First-principles data

- Mo3P (I-42m): PBEsol, quasi-harmonic to first order, at constant pressure, with the electrons' part, if any PBEsol specific heat at constant pressure at 300 K 92.8 J/(mol K)
- strontium vanadium technetium boride SrVTcB6 (#44): PBEsol, quasi-harmonic to first order, at constant pressure PBEsol specific heat at constant pressure at 300 K 154.8 J/(mol K)
- La-Ag-Au compound LaAgAu (#62): PBEsol, quasi-harmonic to first order, at constant pressure, with the electrons' part, if any PBEsol specific heat at constant pressure at 300 K 76.8 J/(mol K)
- MoAsP (#36): PBEsol, quasi-harmonic to first order, at constant pressure PBEsol specific heat at constant pressure at 300 K 66.6 J/(mol K)
- Cu-Zn-Ga compound Cu2ZnGa (#164): PBEsol, quasi-harmonic to first order, at constant pressure, with the electrons' part, if any PBEsol specific heat at constant pressure at 300 K 98.4 J/(mol K)
- cubic barium silicide (BaSi2): PBEsol, quasi-harmonic to first order, at constant pressure, with the electrons' part, if any PBEsol specific heat at constant pressure at 300 K 69.9 J/(mol K)
- U4ZrC3 (R-3m): PBEsol, quasi-harmonic to first order, at constant pressure, with the electrons' part, if any PBEsol specific heat at constant pressure at 300 K 180.0 J/(mol K)
- scandium niobium gallium carbide ScNbGaC (#186): PBEsol, quasi-harmonic to first order, at constant pressure PBEsol specific heat at constant pressure at 300 K 84.0 J/(mol K)
- thorium molybdenum carbide Th2MoC2 (#139): PBEsol, quasi-harmonic to first order, at constant pressure PBEsol specific heat at constant pressure at 300 K 112.5 J/(mol K)
- calcium lanthanum ruthenium silicide CaLaRu4Si4 (#123): PBEsol, quasi-harmonic to first order, at constant pressure, with the electrons' part, if any PBEsol specific heat at constant pressure at 300 K 226 J/(mol K)
- La2ThBe3Si3 (P63/mcm): PBEsol, quasi-harmonic to first order, at constant pressure, with the electrons' part, if any PBEsol specific heat at constant pressure at 300 K 196.2 J/(mol K)
- lithium tantalum oxide Li5TaO5 (#82): PBEsol, quasi-harmonic to first order, at constant pressure, with the electrons' part, if any PBEsol specific heat at constant pressure at 300 K 214 J/(mol K)